Task: estimate the r2SCAN+rVV10 result for Ge$_3$TeSe$_2$ in P2$_1$/m, monoclinic.
Answer: cell volume V 297.5 Å³, number of atoms in the cell 12 and volume per atom 24.79 Å³

Q: What does SevenNet-l3i5 (machine-learned potential) give for CaAlSi in I4$_1$md, tetragonal?
A: The unit cell volume is 266.4 Å³ and the number of formula units Z is 4.

Task: estimate the r2SCAN result for YScN$_2$ in R-3m, rhombohedral.
Answer: cell volume (hexagonal axes) 156.0 Å³, number of formula units Z 3 and volume per atom 13.00 Å³

Q: What does r2SCAN give for TaTiCo$_6$ in I4mm, tetragonal (remark: doubtful)?
A: The unit cell volume (Z = 2) is 190.3 Å³.

Task: estimate the PBEsol result for Zr3Ti3Sn2 in Pm.
Answer: cell volume 157.5 Å³ and number of atoms in the cell 8

Task: estimate the PBEsol result for CaO$_2$ in I4/mmm, tetragonal.
Answer: conventional cell volume (Z = 2) 71.22 Å³

Task: estimate the PBEsol result for TiO2 in Pna21.
Answer: unit cell volume 289.3 Å³ and number of formula units Z 4

Q: What does r2SCAN+rVV10 give for LiLaTe in P-6m2, hexagonal?
A: The unit-cell volume is 76.26 Å³, the number of formula units Z is 1 and the volume per atom is 25.42 Å³.

Q: What does MACE-MPA-0 (machine-learned potential) give for MnPdPtNi in Pmmm, orthorhombic?
A: The unit cell volume (4 atoms) is 56.14 Å³.

Q: What does r2SCAN+rVV10 give for Al2MoTe4 in Cmcm?
A: The unit cell volume (Z = 12) is 2979 Å³.

Q: What does r2SCAN give for B2 TaRu in Pm-3m, cubic?
A: The unit cell volume is 31.56 Å³ and the number of formula units Z is 1.

Task: estimate the r2SCAN+U+rVV10 result for K$_2$AgFeCl$_6$ in P2$_1$/c, monoclinic.
Answer: unit cell volume 489.0 Å³, number of formula units Z 2 and volume per atom 24.45 Å³

Q: What does r2SCAN give for PtPd$_3$Ge$_2$Si$_2$ in P4mm, tetragonal?
A: The volume of the unit cell (Z = 1) is 120.4 Å³.

Task: estimate the PBEsol+D3(BJ) result for AuPS$_2$ in Cm, monoclinic.
Answer: unit cell volume 159.2 Å³, number of atoms in the cell 8 and volume per atom 19.90 Å³

Task: estimate the PBEsol result for Sc$_2$Zn$_5$Ga in Amm2, orthorhombic.
Answer: volume of the conventional unit cell (Z = 2) 253.7 Å³ and volume per atom 15.86 Å³

Q: What does PBEsol give for Ga$_2$AlInO$_6$ in Cm, monoclinic?
A: The cell volume (20 atoms) is 224.3 Å³.

Task: estimate the r2SCAN+rVV10 result for PbPtS in P213.
Answer: conventional cell volume (12 atoms) 243.0 Å³ and volume per atom 20.25 Å³

Q: What does r2SCAN+rVV10 give for V$_3$CAs in Cmcm, orthorhombic?
A: The cell volume V (Z = 4) is 237.8 Å³ and the volume per atom is 11.89 Å³.

Task: estimate the HSE06 result for La$_2$ONBr in I-4m2, tetragonal.
Answer: conventional cell volume 233.4 Å³, number of formula units Z 2 and volume per atom 23.34 Å³

Task: estimate the MACE-MPA-0 (machine-learned potential) result for BaCaPd$_2$Si$_2$ in P4mm, tetragonal.
Answer: cell volume 141.2 Å³ and number of formula units Z 1

Q: What does PBEsol give for InGaSbP in I212121?
A: The cell volume is 426.3 Å³ and the number of formula units Z is 4.

Task: estimate the PBEsol result for Fe5Pt3Ni4 in Pm.
Answer: cell volume V 145.0 Å³ and number of formula units Z 1

Q: What does HISS+SOC give for SrCu in R-3m, rhombohedral?
A: The unit-cell volume (hexagonal axes) is 390.8 Å³ and the number of formula units Z is 6.

Q: What does RPBE give for Zn$_4$S$_3$Se in P3m1, trigonal?
A: The conventional cell volume is 174.4 Å³ and the number of formula units Z is 1.

Task: estimate the MACE-MPA-0 (machine-learned potential) result for Pd5NiSi3 in Amm2.
Answer: volume of the conventional unit cell 252.4 Å³ and number of formula units Z 2

Task: estimate the PBEsol result for CoFe in Imma, orthorhombic.
Answer: volume of the conventional unit cell 87.21 Å³ and number of formula units Z 4

Task: estimate the revPBE+D3(BJ) result for Hg$_2$SeS in P-4m2, tetragonal.
Answer: cell volume V (4 atoms) 109.8 Å³

Task: estimate the r2SCAN+rVV10 result for InP$_3$ in R-3m, rhombohedral.
Answer: unit cell volume (hexagonal axes, 24 atoms) 481.0 Å³

Q: What does PBEsol give for Ba$_3$SiO$_5$ in P-43m, cubic?
A: The unit cell volume (Z = 1) is 164.2 Å³ and the volume per atom is 18.25 Å³.

Q: What does PBEsol give for Li3Tl in Fm-3m?
A: The conventional cell volume (Z = 4) is 284.5 Å³ and the volume per atom is 17.78 Å³.

Q: What does r2SCAN give for Ca$_2$PtCu$_2$ in Immm, orthorhombic?
A: The cell volume (Z = 2) is 197.9 Å³.

Q: What does r2SCAN+rVV10 give for LaCo$_2$Ga$_5$ in Immm, orthorhombic?
A: The volume of the unit cell is 265.4 Å³, the number of atoms in the cell is 16 and the volume per atom is 16.59 Å³.